{"compound": "SrMg2As2", "space_group": "#164", "system": "at 300 K", "method": "r²SCAN+rVV10", "phonon thermal conductivity along the a axis [W m-1 K-1]": 8.9, "κ_lat (b axis) [W m-1 K-1]": 8.9, "lattice thermal conductivity along the c axis [W m-1 K-1]": 8.3}
{"compound": "InS", "space_group": "#166", "system": "at 300 K", "method": "r²SCAN+rVV10", "lattice thermal conductivity [W m-1 K-1]": 10, "monoisotopic lattice thermal conductivity [W m-1 K-1]": 10, "phonon thermal conductivity for a grain size of 100 nm [W m-1 K-1]": 5.8, "thermal diffusivity due to phonons [mm²/s]": 7.0, "isochoric heat capacity Cv [MJ/(m³ K)]": 1.45, "heat-capacity-weighted anharmonic phonon linewidth as a percentage of frequency": 0.68}